DFT results

Formula & Space group & Functional & Electron density-of-states effective mass [m_e] & DOS effective mass m$_d$* for holes [m_e] & Minimum energy separation to the next conduction band for states near the CBM [eV] & Minimum directional electron effective mass [m_e] & Electron effective mass in the heaviest direction [m_e] & Energy separation between the CBM and the opposite-spin conduction band edge [eV] \\
\hline
Ba$_2$(O$_2$)F$_2$ & C2/m & r²SCAN+rVV10 & 0.98 & 12.77 & 0.81 & 0.72 & 1.79 & 0.00 \\